Q: What does r2SCAN with HSE06 band edges give for the S_i defect in Hg2ZnS3 [Cmc2_1] (at the allowed chemical potentials that minimize its formation energy)?
A: The charge-state +2 formation energy (EF at the VB maximum) is 0.43 eV, the charge-state +1 formation energy (EF at the VB maximum) is 0.93 eV and the charge-state 0 formation energy (EF at the VB maximum) is 1.44 eV.

Q: What does the study of a defect (r2SCAN+rVV10, along one configuration coordinate) give for Sn on As's site in monoclinic As2Se3 [P21/c]?
A: The full width at half maximum of the defect emission at 300 K is 0.34 eV and the Huang–Rhys parameter S of the defect center is 23.4.

Q: What does r2SCAN give for Sc3Ni2Al4 [P-6]?
A: The elastic shear modulus is 60.1 GPa, the Young's modulus is 152 GPa, the negative ratio of transverse to axial strain is 0.26, the ρ is 4.01 g/cc, the modulus of hydrostatic compression is 106 GPa and the AU is 2.3.

Task: estimate the r2SCAN shifted to the HSE06 gap result for MgScRhO4 [Imma].
Answer: long-wavelength refractive index 2.11, high-frequency dielectric constant 4.44, n at 589 nm 2.17, long-wavelength Δn 0.081, birefringence Δn at 589 nm 0.095 and constringence 23

Task: estimate the r2SCAN result for Ba2YF7 [P21/c].
Answer: Y–F nearest-neighbor distance 2.20 angstrom and Ba–F nearest-neighbor distance 2.63 angstrom

Q: What does r2SCAN+rVV10 give for Rb3Ca2PaS6 [C2/m]?
A: The mean atoms-in-molecules (AIM) charge on Rb is 0.80 e, the mean atoms-in-molecules (AIM) charge on Ca is 1.52 e, the mean atoms-in-molecules (AIM) charge on Pa is 2.38 e and the mean atoms-in-molecules (AIM) charge on S is -1.30 e.

Task: estimate the r2SCAN with spin–orbit coupling result for n-type conduction in K2Mg(H2P2O7)2·2H2O [P-1].
Answer: thermoelectric power at 600 K and a carrier density of 1e+18 cm⁻³ -501 μV K⁻¹, thermoelectric power at 600 K and a carrier density of 1e+19 cm⁻³ -305 μV K⁻¹ and thermoelectric power at 600 K and a carrier density of 1e+20 cm⁻³ -129 μV K⁻¹

Q: What does HSE06 give for a random alloy of Sr2V0.5Fe0.5O4 [I4/mmm]?
A: The calculated band gap Eg is 1.94 eV.